First-principles data

## KPbBiCl$_{6}$ in P-31c
r2SCAN+rVV10 results
average K Bader charge: 0.87 e
average Pb Bader charge: 1.35 e
average Bi Bader charge: 1.77 e
average Cl Bader charge: -0.66 e

## URhIn$_{5}$ in P4/mmm
r2SCAN results
average U Bader charge: 1.19 e
average Rh Bader charge: -0.98 e
average In Bader charge: -0.04 e